r²SCAN+U+rVV10 run on Ag3MnCl8 in C2/m finished: formation enthalpy = -0.77 eV atom⁻¹
r2SCAN run on Rb3CaHg2F9 in P-3m1 finished: formation enthalpy = -2.68 eV atom⁻¹
WC run on BaAuSnGe2 in I4mm finished: formation enthalpy = -0.53 eV atom⁻¹
HSE06 run on AuCu2Zn in P4/mmm finished: formation enthalpy = -0.16 eV atom⁻¹
LDA run on RuPd in P-3m1 finished: formation enthalpy = 0.04 eV atom⁻¹
rVV10 run on Hf2TeSe4S2 in C2 finished: formation enthalpy = -0.93 eV atom⁻¹
r2SCAN run on Y5CSe4 in I4/m finished: formation enthalpy = -1.78 eV atom⁻¹
r2SCAN run on Sr14Ni7O27 in P321 finished: formation enthalpy = -2.25 eV atom⁻¹